AgC4N3 (space group Ima2) | PET-OMat-S+D3(BJ) (machine-learned potential) | unit-cell volume (Z = 4) 495.0 Å³ | volume per atom 15.47 Å³